Computed values

When Mg3Ga8Al2Sn3P16 [P-42c] is calculated with r2SCAN, the enthalpy of formation is -0.49 eV/atom.

When ZrRhAl2 [Cmcm] is calculated with HSE06 (remark: doubtful: it includes the strain energy of another functional's geometry), the enthalpy of formation is -0.95 eV/atom.

We ran r2SCAN on Zr4GaN2 [Cmcm] and found that its average interband contribution to Im(ε) in the 800–2500 nm range is 31.

When Ti2FeCo [P4/mmm] is calculated with r2SCAN, the σ_abs/V for a small spherical nanoparticle in water at λ = 400–700 nm is 9.2 μm²/μm³ and the σ_abs/V for a small spherical nanoparticle in water at λ = 700–1350 nm is 4.7 μm²/μm³.

When Li2IrSi3 [P6_3/mmc] is calculated with r2SCAN, the incompressibility is 123 GPa.

We ran r²SCAN+rVV10 shifted to the HSE06 gap on NaAgPuSe3 [Cmcm] and found that its refractive index n along [100] at λ = 589 nm is 2.83, its refractive index nb at 589 nm is 2.86 and its refractive index for 589 nm light polarised parallel to the c-axis is 2.75.

We ran r²SCAN+U+rVV10 on MnBr2 [P-3m1] and found that its magnetization M is 0.00 μ_B/atom.

We ran r²SCAN+rVV10 on the Ni (111)–TiSi2 (001) (C49 type) interface (remark: this method failed its lab check) and found that its work of interfacial separation per unit area is 4.12 J/m^2, its W_adh (upper limit 2 × metal surface energy) is 4.12 J/m^2 and its Young–Dupré contact angle is 48 °.

When LiMgPtSn [F-43m] is calculated with r2SCAN, the Pt 5d partial density of states at the Fermi level per eV per Pt atom is 0.21, the Sn 5s partial density of states at the Fermi level per eV per Sn atom is 0.039 and the Sn 5p partial density of states at the Fermi level per eV per Sn atom is 0.55.

When a (100)-oriented surface of rutile SnO2 (O termination above Sn) is calculated with r2SCAN, the surface relaxation Δz of the outer O atoms (relative to the slab center, outward positive) is 0.14 Å.

We ran r²SCAN+rVV10 and r²SCAN on SrCuPS4 [I-4] and found that its dimensionless Fröhlich coupling strength for electrons is 4.04, its conduction-band polaron binding energy is 79 meV and its average energy of the polar longitudinal-optic modes is 19 meV.

When the junction between BaSn0.25Zr0.75O3 and BaZrO3 on BaZrO3(001) is calculated with a dielectric-dependent hybrid + spin-orbit coupling (remark: this method failed a lab check: barrier for electrons), the conduction band offset Ec(BaZrO3) − Ec(BaZr0.75Sn0.25O3) is -0.193 eV.